Simulation summary

r²SCAN predicts that SrWN3 (strontium tungsten nitride) (P1, no. 1) has a phonon frequency ω of the mode with the highest Raman intensity of 90 1/cm, an area fraction of the most intense Raman line in per cent of 17, a Raman scattering efficiency of the most intense mode of 5300 ×10⁻⁹ per cm per sr, a total Raman scattering efficiency S of 32000 ×10⁻⁹ per cm per sr and an average ion-clamped dielectric constant of 7.23. r²SCAN predicts that Ba3Zn3(TeO6)(PO4)2 (P321, no. 150) has a phonon frequency ω of the mode with the highest Raman intensity of 717 1/cm, an area fraction of the most intense Raman line in per cent of 20, a Raman scattering efficiency of the most intense mode of 44 ×10⁻⁹ per cm per sr, a total Raman scattering efficiency S of 220 ×10⁻⁹ per cm per sr and an average ion-clamped dielectric constant of 3.14. r²SCAN predicts that Sr2ZrSnO6 (strontium zirconium tin oxide) (P21/c, no. 14) has a phonon frequency ω of the mode with the highest Raman intensity of 236 1/cm, an area fraction of the most intense Raman line in per cent of 16, a Raman scattering efficiency of the most intense mode of 31 ×10⁻⁹ per cm per sr, a total Raman scattering efficiency S of 200 ×10⁻⁹ per cm per sr and an average ion-clamped dielectric constant of 4.01. r²SCAN predicts that CeHf3O8 (P1) has a phonon frequency ω of the mode with the highest Raman intensity of 645 1/cm, an area fraction of the most intense Raman line in per cent of 14, a Raman scattering efficiency of the most intense mode of 200 ×10⁻⁹ per cm per sr, a total Raman scattering efficiency S of 1400 ×10⁻⁹ per cm per sr and an average ion-clamped dielectric constant of 5.36.